Simulation summary

| crystal | space group | functional | result |
|---|---|---|---|
| YRu₃AlBi | #187 | PET-OMat-S (machine-learned potential) | unit cell volume 114.9 Å³; number of formula units Z 1; volume per atom 19.15 Å³ |
| Ir₃Ni₂PtCu₃ | #157 | PET-OMat-S (machine-learned potential) | cell volume V 118.6 Å³; number of formula units Z 1 |
| Rb3Ti4F16 | P-4m2 | r²SCAN | cell volume V (Z = 1) 381.6 Å³ |
| In₂Al₃As₃Sb₂ | #44 | r²SCAN | conventional cell volume 549.8 Å³; number of formula units Z 2 |
| ordered Hf₀.₈Zr₀.₂N | #139 | LDA | unit cell volume 224.2 Å³; number of atoms in the cell 20 |
| ordered Mg₀.₂Cd₀.₈S | #119 | HSE | volume of the conventional unit cell 498.0 Å³; number of atoms in the cell 20; volume per atom 24.90 Å³ |
| Ag₂FeSnSe₄ | #31 | r2SCAN+rVV10 | volume of the unit cell 414.4 Å³; number of formula units Z 2 |
| MnPd2In | Fm-3m | LAK | cell volume (16 atoms) 278.3 Å³ |
| ZrNbC | R3m | GGA-PBEsol | unit-cell volume (hexagonal axes, 9 atoms) 136.7 Å³ |
| BaSr2H3O3Br3 | R3 | r²SCAN | unit cell volume (hexagonal axes, 36 atoms) 736.7 Å³ |
| NaZnAlS3 | Pmn21 | r²SCAN | unit-cell volume (12 atoms) 252.2 Å³ |
| L10-ordered MnGa | - | GGA-PBE | unit cell volume 26.84 Å³; number of formula units Z 1; volume per atom 13.42 Å³ |